DFT (PBE) gives LiRhCuBi [F-43m] a conventional cell volume (Z = 4) of 265.0 Å³.